{"formula": "Pt3 Sc4 Zn1", "sg": "No. 166", "xc": "r2SCAN", "DOS at the Fermi level [per eV per atom]": 0.60}
{"formula": "V4AlC2P", "sg": "P-6m2", "xc": "r2SCAN", "DOS at the Fermi level [per eV per atom]": 0.41}
{"formula": "Cu1 Sn1 Ti1 Zn1", "sg": "No. 47", "xc": "r2SCAN", "DOS at the Fermi level [per eV per atom]": 0.40}
{"formula": "Pd1 Pt2 Si2 Sr1", "sg": "No. 164", "xc": "r2SCAN", "DOS at the Fermi level [per eV per atom]": 0.39}
{"formula": "Mg3Zn6Ga5", "sg": "Pmmn", "xc": "r2SCAN", "DOS at the Fermi level [per eV per atom]": 0.21}
{"formula": "Mo1 V1 W6", "sg": "No. 65", "xc": "r2SCAN", "DOS at the Fermi level [per eV per atom]": 0.40}
{"formula": "Ge1 Lu1 Pt1", "sg": "No. 62", "xc": "r2SCAN", "DOS at the Fermi level [per eV per atom]": 0.34}
{"formula": "Al3 Ir2 Sr2", "sg": "No. 12", "xc": "r2SCAN", "DOS at the Fermi level [per eV per atom]": 0.51}
{"formula": "In1 Rh1 Ti1", "sg": "No. 189", "xc": "r2SCAN", "DOS at the Fermi level [per eV per atom]": 0.35}
{"formula": "half-Heusler ScPtBi", "xc": "r2SCAN", "DOS at the Fermi level [per eV per atom]": 0.008}
{"formula": "Ba1 In4 Pd6", "sg": "No. 187", "xc": "r2SCAN", "DOS at the Fermi level [per eV per atom]": 0.41}
{"formula": "Sr1 Zn2", "sg": "No. 191", "xc": "r2SCAN", "DOS at the Fermi level [per eV per atom]": 0.70}
{"formula": "Sr4MgPd", "sg": "C2/c", "xc": "r2SCAN", "DOS at the Fermi level [per eV per atom]": 0.80}
{"formula": "HfRhCuGa", "sg": "F-43m", "xc": "r2SCAN", "DOS at the Fermi level [per eV per atom]": 0.54}
{"formula": "Ge3 Ir4 Mn1 Y2", "sg": "No. 115", "xc": "r2SCAN", "DOS at the Fermi level [per eV per atom]": 0.48}
{"formula": "Fe4 Ge6 Mg1", "sg": "No. 121", "xc": "r2SCAN", "DOS at the Fermi level [per eV per atom]": 0.13}
{"formula": "LaY4Se5", "sg": "C2/m", "xc": "r2SCAN", "DOS at the Fermi level [per eV per atom]": 0.49}
{"formula": "La6AgAl5", "sg": "Cmmm", "xc": "r2SCAN", "DOS at the Fermi level [per eV per atom]": 0.83}
{"formula": "L12 Cu3Zn", "xc": "r2SCAN", "DOS at the Fermi level [per eV per atom]": 0.28}
{"formula": "Hf1 Si1 V1", "sg": "No. 139", "xc": "r2SCAN", "DOS at the Fermi level [per eV per atom]": 0.41}
{"formula": "Rh1 Ta6 W5", "sg": "No. 71", "xc": "r2SCAN", "DOS at the Fermi level [per eV per atom]": 0.45}
{"formula": "Au2 Ba1 Ca1 Mg1", "sg": "No. 119", "xc": "r2SCAN", "DOS at the Fermi level [per eV per atom]": 0.64}
{"formula": "Au1 Ba2 Ga3 In4", "sg": "No. 115", "xc": "r2SCAN", "DOS at the Fermi level [per eV per atom]": 0.36}
{"formula": "Eu1 Ni6 S8", "sg": "No. 148", "xc": "r2SCAN", "DOS at the Fermi level [per eV per atom]": 0.40}
{"formula": "Ba3Sr7In4", "sg": "C2/m", "xc": "r2SCAN", "DOS at the Fermi level [per eV per atom]": 0.67}
{"formula": "Ag1 La2 Rh4 Sn3", "sg": "No. 115", "xc": "r2SCAN", "DOS at the Fermi level [per eV per atom]": 0.50}
{"formula": "Cu1 Pt1 Te4", "sg": "No. 10", "xc": "r²SCAN+rVV10", "DOS at the Fermi level [per eV per atom]": 0.53}
{"formula": "La2 Mn1 P3 Pt7", "sg": "No. 119", "xc": "r2SCAN", "DOS at the Fermi level [per eV per atom]": 0.40}
{"formula": "La2Pd5Cu2Ag", "sg": "P4/mbm", "xc": "r2SCAN", "DOS at the Fermi level [per eV per atom]": 0.31}
{"formula": "SnSbO4", "sg": "I41md", "xc": "r2SCAN", "DOS at the Fermi level [per eV per atom]": 0.10}
{"formula": "Fe4 P2 Ti1", "sg": "No. 136", "xc": "r2SCAN", "DOS at the Fermi level [per eV per atom]": 0.64}
{"formula": "Ge3 Ir1 Y4", "sg": "No. 25", "xc": "r2SCAN", "DOS at the Fermi level [per eV per atom]": 0.62}